When ordered NaIn<sub>0.5</sub>Ga<sub>0.5</sub>S<sub>2</sub> (I-4) is calculated with GW (G0W0 from PBEsol), the calculated smallest direct gap is 3.629 eV. We ran HSE06 + SOC on electrons in AgGa5Te8 (C2) and found that its Seebeck coefficient at 600 K (doping 1e+18 per cm³) is -390 μV/K, its Seebeck coefficient at 600 K (doping 1e+19 per cm³) is -216 μV/K and its Seebeck coefficient at 600 K (doping 1e+20 per cm³) is -97 μV/K. We ran PBEsol on LaIr<sub>4</sub>Ge<sub>6</sub> (I-42m) and found that its formation energy is -0.52 eV per atom. We ran r2SCAN+rVV10 on CdUBr<sub>6</sub> (C2/m) and found that its energy above hull is 58 meV/atom, its cohesive energy is 3.37 eV/atom and its density is 5.11 g/cm³. We ran r2SCAN on Ba<sub>2</sub>Be<sub>2</sub>O(BO<sub>3</sub>)<sub>2</sub> (P-6c2) and found that its r2SCAN gap without the coupling is 4.46 eV. We ran r2SCAN shifted to the HSE06 gap + SOC on BiAs<sub>2</sub>S<sub>4</sub> (P1) and found that its refractive index at long wavelengths is 3.18, its electronic permittivity is 10.1, its refractive index at 589 nm is 3.85, its birefringence at long wavelengths is 0.366, its birefringence at 589 nm is 0.420 and its onset of direct absorption at 1 per μm is 1.59 eV. We ran r2SCAN on Cu<sub>4</sub>AuSi (Imma) and found that its nearest neighbours (Cu–Si) is 2.43 Å and its nearest neighbours (Cu–Au) is 2.65 Å. When ZrTi2Ni2Pd2As4 (Pm) is calculated with r2SCAN, the field gradient Vzz (Zr) is -2.32 ×10²¹ V/m², the field gradient's asymmetry (Zr) is 0.67, the quadrupole coupling size (Zr) is 9.86 MHz and the highest NQR line (Zr) is 2.75 MHz. We ran r2SCAN with HSE06 band edges on the point defect B<sub>Si</sub> in 15R-silicon carbide (lattice site 3a (0 0 0.53), growth environment most favourable for its incorporation) (remark: further charges may be stable) and found that its formation energy with Fermi level in mid gap is 1.54 eV. When cubic SrNbO<sub>3</sub> (external pressure of 15 GPa) is calculated with r2SCAN, the density of states within about 0.2 eV of the Fermi level is 0.217 states/eV per atom. When Bi2PdO4 (P4/ncc) is calculated with HSE06 + SOC, the undoped Seebeck coefficient (a, 900 K) is -871 μV/K and the undoped Seebeck coefficient (c, 900 K) is 490 μV/K. When a self-trapped hole in SrGa<sub>2</sub>As<sub>2</sub>O<sub>7</sub> (R32) is calculated with r2SCAN (remark: The perfect crystal gains by a distortion that a defect or a carrier set off in another calculation, so it is probably unstable at 0 K, and these numbers are for the undistorted form), the trapping energy is 1.12 eV, the level above valence band is 2.54 eV, the distortion energy is 1.42 eV and the hopping barrier is 0.35 eV. We ran r2SCAN+rVV10 with HSE06 band edges on the hexagonal Cr<sub>2</sub>AlC(0001)/rhombohedral InSe(0001) contact, fit 2 (remark: this method failed a lab check: a barrier's change between two metals on one substrate) and found that its electron barrier is 0.605 eV and its hole barrier is 0.519 eV. When SrMg<sub>2</sub>Sb<sub>2</sub> (P-3m1) is calculated with HSE06 + SOC, the undoped Seebeck coefficient (600 K) is -208 μV/K and the undoped Seebeck coefficient (900 K) is -188 μV/K. We ran HSE06 + SOC on holes in Cu2WS4 (P-42m) and found that its Seebeck coefficient at 900 K (doping 1e+18 per cm³) is 761 μV/K, its Seebeck coefficient at 900 K (doping 1e+19 per cm³) is 563 μV/K, its Seebeck coefficient at 900 K (doping 1e+20 per cm³) is 366 μV/K and its Seebeck coefficient at 900 K (doping 1e+21 per cm³) is 179 μV/K. We ran r2SCAN on Al<sub>4</sub>SiO<sub>8</sub> (C2/m) and found that its rms displacement at 298 K (Al, a) is 0.058 Å, its rms displacement at 298 K (Al, b) is 0.052 Å, its rms displacement at 298 K (Al, c) is 0.057 Å, its rms displacement at 298 K (Si, a) is 0.062 Å, its rms displacement at 298 K (Si, b) is 0.053 Å and its rms displacement at 298 K (Si, c) is 0.056 Å. We ran r2SCAN+rVV10 shifted to the HSE06 gap on Ba<sub>2</sub>YUS<sub>6</sub> (P2<sub>1</sub>/c) and found that its refractive index at long wavelengths is 2.36, its electronic permittivity is 5.58, its refractive index at 589 nm is 2.51, its birefringence at long wavelengths is 0.009, its birefringence at 589 nm is 0.011 and its onset of direct absorption at 1 per μm is 3.16 eV. When C13H10N4 (Cc) is calculated with r2SCAN+rVV10 shifted to the HSE06 gap, the refractive index at long wavelengths is 2.14, the electronic permittivity is 4.57, the birefringence at long wavelengths is 1.282, the birefringence at 589 nm is 4.838, the onset of direct absorption at 1 per μm is 2.10 eV and the calculated onset above band gap is 0.12 eV. When RbAlIn<sub>2</sub>I<sub>6</sub> (R3) is calculated with MACE-MPA-0 (machine-learned potential), the lowest optical phonon at the zone centre (negative if imaginary) is 17.33 cm⁻¹. We ran PBEsol on Ta<sub>3</sub>Co<sub>7</sub>NiAl (P3m1) and found that its formation energy is -0.27 eV per atom. We ran r2SCAN on TaRh<sub>2</sub>Pt<sub>4</sub> (C2/m) and found that its mean interband ε2 from 800 to 2500 nm is 79. We ran r2SCAN+rVV10 on CsAuNpSe<sub>3</sub> (Cmcm) and found that its energy above hull is 0.0 meV/atom, its cohesive energy is 4.24 eV/atom, its density is 7.55 g/cm³ and its formation energy with spin-orbit coupling is -1.295 eV/atom. When ZrTeSe<sub>2</sub> (Pm) is calculated with MS-B86bl (remark: doubtful: it includes the strain energy of another functional's geometry), the formation energy is -0.92 eV per atom. We ran r2SCAN on La3Ga2Ge4 (C2/m) and found that its nearest neighbours (Ga–Ge) is 2.53 Å, its nearest neighbours (La–Ga) is 3.09 Å and its nearest neighbours (La–Ge) is 3.12 Å. We ran r2SCAN on Cd<sub>2</sub>OS (Cmc2<sub>1</sub>) and found that its highest phonon frequency is 513 cm-1, its highest longitudinal phonon frequency at gamma is 512 cm-1, its mean phonon frequency is 203 cm-1, its Debye temperature of the mean phonon frequency is 389 K, its widest phonon gap is 34 cm-1 and its zero point energy is 37.7 meV/atom. We ran r2SCAN on ZrRuSi on ZnO(10-10) and found that its interface energy is -0.85 J/m². We ran r2SCAN on AuGaTe (P-3m1) and found that its formation energy is -0.13 eV per atom. When K<sub>4</sub>TlPu<sub>3</sub>Se<sub>8</sub> (R-3m) is calculated with r2SCAN+rVV10, the plasma frequency is 1.17 eV, the rms Fermi velocity is 1.17 ×10⁵ m/s, the resistivity times mean free path is 63.6 ×10⁻¹⁶ Ω m², the lowest plasma frequency is 0.10 eV, the highest plasma frequency is 1.43 eV and the resistivity times mean free path along best axis is 42.6 ×10⁻¹⁶ Ω m². We ran r2SCAN on Pa<sub>2</sub>Am<sub>4</sub>O<sub>11</sub> (C2) and found that its electron mass (at 19° from the normal to the bc plane) is 4.4 m_e, its electron mass (along b) is 7.5 m_e and its electron mass (at 19° from c) is 12 m_e. We ran r2SCAN+rVV10 on tetragonal LiOH(001) with a tetragonal TeO<sub>2</sub>(100) overlayer and found that its work of separation is 0.32 J/m², its shortest distance across is 1.91 Å and its interface dipole is 1.31 eV. We ran r2SCAN and r2SCAN+rVV10 on TeSe5 (C2) and found that its largest Pockels coefficient is 15.8 pm/V, its largest n3r is 566 pm/V and its largest n3r over the permittivity along the field is 39.7 pm/V. When BaCaPt8B2 (P6/mmm) is calculated with r2SCAN, the volume is 16.7 Å³ per atom.